Ba3W2O9 [#166]
functional: DD-r2SCANH with spin-orbit coupling
offset of the lowest direct gap above the band gap computed with DD-r²SCANH: 0.00 eV

BaGeN2 [#64]
functional: DD-r2SCANH with spin-orbit coupling
offset of the lowest direct gap above the band gap computed with DD-r²SCANH: 0.00 eV

Cu2ZnSiO4 [#15]
functional: DD-r2SCANH with spin-orbit coupling
offset of the lowest direct gap above the band gap computed with DD-r²SCANH: 0.00 eV

CaTaBO5 [#15]
functional: DD-r2SCANH with spin-orbit coupling
offset of the lowest direct gap above the band gap computed with DD-r²SCANH: 0.04 eV

Ga3SbP2 [Imm2]
functional: DD-r2SCANH with spin-orbit coupling
offset of the lowest direct gap above the band gap computed with DD-r²SCANH: 0.05 eV

KCl3 [#165]
functional: DD-r2SCANH
offset of the lowest direct gap above the band gap computed with DD-r²SCANH: 0.00 eV

RuAsP [Pmn21]
functional: DD-r2SCANH with spin-orbit coupling
offset of the lowest direct gap above the band gap computed with DD-r²SCANH: 0.52 eV

RaBaSn2O6 [#123]
functional: DD-r2SCANH with spin-orbit coupling
offset of the lowest direct gap above the band gap computed with DD-r²SCANH: 0.15 eV

BeAs2O6 [#162]
functional: DD-r2SCANH with spin-orbit coupling
offset of the lowest direct gap above the band gap computed with DD-r²SCANH: 0.00 eV

Cs2PoO3 [#14]
functional: DD-r2SCANH with spin-orbit coupling
offset of the lowest direct gap above the band gap computed with DD-r²SCANH: 0.00 eV

CaTiN2 [#129]
functional: DD-r2SCANH
offset of the lowest direct gap above the band gap computed with DD-r²SCANH: 0.00 eV

Sr2Ga2B2O5(BO3)2 [P-1]
functional: DD-r2SCANH with spin-orbit coupling
offset of the lowest direct gap above the band gap computed with DD-r²SCANH: 0.16 eV

MgSbSe2I [#12]
functional: DD-r2SCANH with spin-orbit coupling
offset of the lowest direct gap above the band gap computed with DD-r²SCANH: 0.00 eV

BaPbF6 [#166]
functional: DD-r2SCANH with spin-orbit coupling
offset of the lowest direct gap above the band gap computed with DD-r²SCANH: 0.14 eV

ZnGa2TiN4 [P3m1]
functional: DD-r2SCANH with spin-orbit coupling
offset of the lowest direct gap above the band gap computed with DD-r²SCANH: 0.21 eV

tetragonal ZrOS
functional: DD-r2SCANH with spin-orbit coupling
offset of the lowest direct gap above the band gap computed with DD-r²SCANH: 0.00 eV

K3AuO [Pm-3m]
functional: DD-r2SCANH with spin-orbit coupling
offset of the lowest direct gap above the band gap computed with DD-r²SCANH: 0.07 eV

SrBeO2 [Cmce]
functional: DD-r2SCANH with spin-orbit coupling
offset of the lowest direct gap above the band gap computed with DD-r²SCANH: 0.06 eV

TlLaSe2 [#194]
functional: DD-r2SCANH with spin-orbit coupling
offset of the lowest direct gap above the band gap computed with DD-r²SCANH: 0.61 eV

SiSeS [I4122]
functional: DD-r2SCANH with spin-orbit coupling
offset of the lowest direct gap above the band gap computed with DD-r²SCANH: 0.00 eV

B2 KCl
functional: DD-r2SCANH
offset of the lowest direct gap above the band gap computed with DD-r²SCANH: 0.25 eV

CaZn(SCN)4 [#2]
functional: DD-r2SCANH with spin-orbit coupling
offset of the lowest direct gap above the band gap computed with DD-r²SCANH: 0.04 eV